Calculated properties

formula & space group & method & bulk modulus B [GPa] & experimental value \\
\hline
tetragonal BaSr$_2$Sc$_2$O$_6$ & I4/mmm & r²SCAN & 108 & - \\
tetragonal Ga$_4$GeSe$_4$ & I$\bar{4}$ & r2SCAN+rVV10 & 45 & - \\
CuIn2F8 & C2/m & r²SCAN & 75 & - \\
monoclinic Ca$_2$Fe$_2$Ge$_2$N & C2/m & r²SCAN & 79 & - \\
hexagonal Y$_2$CuGeBi & P6$_3$/mmc & r²SCAN & 78 & - \\
monoclinic SrFeTeO$_6$ & C2 & r2SCAN+U & 99 & - \\
CsRb2CeCl6 & R3 & MACE-MPA-0 (machine-learned potential) & 13 & - \\
tetragonal Na$_5$Tm$_4$Si$_4$O$_{16}$F & I$\bar{4}$ & r²SCAN & 125 & - \\
RbLiZnS2 & I-4m2 & AM05 & 33 & - \\
Sr2CdAs2 & Cmc21 & r2SCAN+rVV10 & 45 & - \\
tetragonal LaSc$_2$Ag & P4/mmm & r²SCAN & 50 & - \\
tetragonal La$_2$MgIr$_4$Ga$_3$ & P$\bar{4}$m2 & r²SCAN & 132 & - \\
orthorhombic ordered Ti$_{0.5}$Hf$_{0.5}$B & Amm2 & PBEsol & 208 & - \\
hexagonal Co$_3$Be$_4$B$_2$ & P$\bar{6}$2m & r²SCAN & 232 & - \\
tetragonal Co$_2$PtPd & P4/mmm & SevenNet-0 (machine-learned potential) & 191 & - \\
Sr$_2$MgGe$_2$O$_7$ melilite & - & r²SCAN & 84 & - \\
tetragonal Pt$_2$AuCu$_3$ & P4/mmm & HSE06 & 176 & - \\
cubic LiMnNiGe & F$\bar{4}$3m & r²SCAN & 117 & - \\
monoclinic Ba$_2$Cu$_2$Zn$_3$ & C2/m & r²SCAN & 46 & - \\
Ca2PdAs2 & C2/m & r²SCAN & 62 & - \\
GePS & Pnna & r2SCAN+rVV10 & 30 & - \\
trigonal ZnIr$_2$Sn$_2$ & P$\bar{3}$m1 & HSE06 & 163 & - \\
orthorhombic SrAu$_2$SiS$_4$ & I222 & r2SCAN+rVV10 & 37 & - \\
cubic Co & Fm$\bar{3}$m & r²SCAN & 213 & bulk modulus = 187 GPa (fcc) \\